DFT results

We ran RPBE on 1T-lithium titanium disulfide [#164] and found that its density of states within about 0.2 eV of the Fermi level is 0.568 states/eV per atom and its mean Fermi velocity is 3.364 10⁵ m/s. When In2PSb [R3m] is calculated with PBEsol, the density of states within about 0.2 eV of the Fermi level is 0.052 states/eV per atom, the shear modulus (Hill average) is 23.78 GPa, the Young's modulus (Hill average) is 61.81 GPa, the elastic constant C11 is 86.24 GPa, the elastic constant C12 is 35.47 GPa and the elastic constant C13 is 30.35 GPa. We ran PBE on B11 TiCu (biaxially strained by -1.2% in the (110) plane) and found that its density of states within about 0.2 eV of the Fermi level is 0.611 states/eV per atom, its mean Fermi velocity is 3.778 10⁵ m/s, its energy relative to the unstrained cell is 4.039 meV/atom and its mean in-plane stress, positive in tension is -3.328 GPa. When Hg3Sb2 [P-3m1] is calculated with r²SCAN+D4, the density of states within about 0.2 eV of the Fermi level is 0.404 states/eV per atom. We ran PBE on W$_{7}$Ta [#12] and found that its density of states within about 0.2 eV of the Fermi level is 0.393 states/eV per atom. When diniobium carbide [#164] (P = 12 GPa) is calculated with PBE+rVV10L, the density of states within about 0.2 eV of the Fermi level is 0.467 states/eV per atom and the mean Fermi velocity is 3.184 10⁵ m/s. When In$_{2}$NSb [#160] is calculated with PBEsol, the density of states within about 0.2 eV of the Fermi level is 0.356 states/eV per atom and the mean Fermi velocity is 5.178 10⁵ m/s. When cubic perovskite YRh$_{3}$B is calculated with LDA, the density of states within about 0.2 eV of the Fermi level is 0.670 states/eV per atom. When RhAgCu2 [P4/mmm] is calculated with PBE, the density of states within about 0.2 eV of the Fermi level is 0.602 states/eV per atom and the mean Fermi velocity is 4.583 10⁵ m/s. We ran LDA on BaCd [#221] and found that its density of states within about 0.2 eV of the Fermi level is 0.698 states/eV per atom and its mean Fermi velocity is 6.575 10⁵ m/s. When HfZn$_{2}$ [#227] (with the lattice vectors of HfW$_{2}$) is calculated with RPBE, the density of states within about 0.2 eV of the Fermi level is 1.198 states/eV per atom. We ran PBEsol on HfTiC$_{2}$ [#123] and found that its density of states within about 0.2 eV of the Fermi level is 0.151 states/eV per atom, its mean Fermi velocity is 5.176 10⁵ m/s, its shear modulus (Hill average) is 185.8 GPa, its Young's modulus (Hill average) is 447.3 GPa, its elastic constant C11 is 494.5 GPa and its elastic constant C12 is 151.6 GPa.